Computed values

[r2SCAN+rVV10] Ba2PdUO6 in I4/m, #87: unit cell volume (20 atoms) = 310.0 Å³
[r2SCAN0] perovskite potassium magnesium fluoride: unit cell volume = 61.90 Å³, number of atoms in the cell = 5
[LDA] Au3Ge in Pmmn, #59: unit cell volume (8 atoms) = 136.3 Å³
[GGA-PBEsol] ordered HgSe0.4Te0.6 in R3m, #160: unit cell volume (hexagonal axes, 30 atoms) = 970.2 Å³
[GGA-PBE] Sb5AlP6 in Pm, #6: unit cell volume = 281.5 Å³, number of formula units Z = 1
[GGA-PBE] CrSeCl in Pmmn, #59: unit cell volume = 153.0 Å³, number of formula units Z = 2
[PET-MAD-S 1.6 (machine-learned potential)] Zr2TiWSi8 in C222, #21: unit cell volume = 359.7 Å³, number of atoms in the cell = 24
[PBE+D3(BJ)] InGaPAs in P3m1, #156: unit cell volume = 97.23 Å³, number of atoms in the cell = 4